First-principles data

Compound & Space group & Theory & Cell volume V [Å³] & Number of atoms in the cell \\
\hline
Se8S & P1 & r2SCAN & 262.1 & 9 \\